Calculated properties

[r²SCAN+rVV10, without spin-orbit coupling, averaged at 300 K, over all directions] Hf1 S4 Sn2 (Pnma): ⟨m_h*⟩ = 0.96 m_0
[r²SCAN, without spin-orbit coupling, averaged at 300 K, over all directions] Ag2 Al6 As1 P3 S4 (Pm): ⟨m_h*⟩ = 0.79 m_0
[r²SCAN, averaged at 300 K, over all directions] MgZnS2 (Pna21): ⟨m_h*⟩ = 1.62 m_0
[r²SCAN+rVV10, averaged at 300 K] Pb3Zr2TiO9 (P3m1): ⟨m_h*⟩ = 0.77 m_0
[r²SCAN, averaged at 300 K, over all directions] GaAlSb2 (P-4m2): ⟨m_h*⟩ = 0.34 m_0